[DFT-r2SCAN] Ba₂ScTaS₆ [#14]: average longitudinal optical (LO) phonon energy = 36 meV
[r2SCAN+rVV10 and r2SCAN] Ge₃AsP₂ [#12]: average longitudinal optical (LO) phonon energy = 34 meV